compound, space group, system, functional, remark, ΔE_f [eV]
Co3Cu3Al8, P-1, "neutral Cu-on-Al antisite (site 1 of 4), 28-atom cell, from the pure elements", PBEsol, doubtful: it relaxed to a cell whose proportions differ from the given one's by over 8%, 1.2